First-principles data

Crystal, Symmetry, Theory, E_hull [meV per atom], Cohesive energy of the solid [eV atom⁻¹], Density of states at the Fermi energy [per eV per atom], γ_bare [mJ/(mol K²)], Density [g/cc]
LaMnS₃, Pnma, DFT-r2SCAN, 40, 4.90, 0.09, 1.10, 4.74